First-principles data

Q: What does HSE06 + SOC give for conduction electrons in CdHgSeTe in No. 160?
A: The S at carrier concentration 1e+18 cm⁻³ and T = 900 K is -89 μV K⁻¹ and the S at carrier concentration 1e+19 cm⁻³ and T = 900 K is -115 μV K⁻¹.

Q: What does DD-RSH-CAM give for a Li dopant on a Zn site in Mg5O6Zn in No. 12 (remark: further charges may be stable)?
A: The ε(0/1-) − Ev is 1.49 eV and the Ec − ε(0/1-) is 5.95 eV.

Task: estimate the r2SCAN+U+rVV10 result for CrI6KRb2 in No. 148.
Answer: μ0M 0.084 T

Task: estimate the r²SCAN result for Ba2Cu3Al5 in Ibam.
Answer: unscreened Drude plasma energy 3.60 eV, unscreened plasma energy (minimum over polarisation directions) 3.03 eV, lowest bulk plasmon energy 11.43 eV, −ε′/ε″ (633 nm) 0.44, solar energy absorption of an opaque layer 38 % and VLT (10 nm film) 32 %

Task: estimate the r2SCAN+rVV10 and r2SCAN result for SrTeSe2 in Pmn21.
Answer: strongest infrared line wavenumber 152 cm-1, integrated IR intensity (strongest peak) 446 km/mol, total IR intensity 895 km/mol and frequency of the highest polar LO mode 210 cm-1

Q: What does r2SCAN+rVV10 give for Br4Cu2RbTl in No. 23?
A: The n(Rb 4p) per atom summed over filled states is 6.0, the VBM-referenced center of mass of the occupied Rb 4p partial DOS is -10.49 eV, the n(Tl 6s) per atom summed over filled states is 2.0, the VBM-referenced center of mass of the occupied Tl 6s partial DOS is -4.51 eV, the n(Tl 6p) per atom summed over filled states is 0.9 and the n(Cu 3d) per atom summed over filled states is 9.8.

Q: What does r2SCAN+rVV10 give for FrZnCmTe3 in Cmcm?
A: The V/N is 37 Å^3/atom.

Q: What does r2SCAN+rVV10 give for C16H18Cs2N4O12V2 in No. 2?
A: The average partial charge on cesium by Bader partitioning is 0.92 e, the average partial charge on vanadium by Bader partitioning is 2.21 e, the average partial charge on carbon by Bader partitioning is 0.32 e, the average partial charge on oxygen by Bader partitioning is -1.14 e, the average partial charge on nitrogen by Bader partitioning is -0.88 e and the average partial charge on hydrogen by Bader partitioning is 0.33 e.

Q: What does revTPSS give for ordered WSe0.5Te1.5 in No. 6?
A: The average DOS within approximately ±0.2 eV of the Fermi level is 0.206 states/eV per atom.

Task: estimate the r²SCAN result for YSc6Mg in P-6m2.
Answer: interband contribution to ε2 at 3 eV 8.7 and interband contribution to ε2 at 5 eV 4.0

Q: What does HSE06 give for SrLa2WO7 in P21/c?
A: The calculated smallest direct gap is 4.58 eV.

Q: What does r²SCAN give for FeZr2 in No. 140 (NM calculation)?
A: The formation energy per atom is 0.1 eV atom⁻¹.

Task: estimate the BEEF-vdW result for a (010) slab of AsB4P2Sb in No. 8 (slab thickness = 8.4 Å) (remark: doubtful: it includes the strain energy of another functional's geometry).
Answer: surface energy σ 1.4 J m-2

Q: What does r2SCAN+rVV10 give for a Pt(001)/ZrSiO4(101) stack (remark: this method failed a lab check: a work of adhesion's change between two substrates)?
A: The separation work is 1.55 J m-2, the W_adh (upper limit 2 × metal surface energy) is 1.55 J m-2 and the Young's contact angle is 112 deg.

Q: What does r²SCAN give for Ca4OCl6 in P63mc?
A: The effective mass of holes in the a–b plane is 8.7 m₀ and the hole effective mass along the c axis is 7.9 m₀.

Task: estimate the r2SCAN+rVV10 result for Ag2Be2S5Sn in No. 5.
Answer: net magnetic moment μ 0.0 Bohr magnetons per atom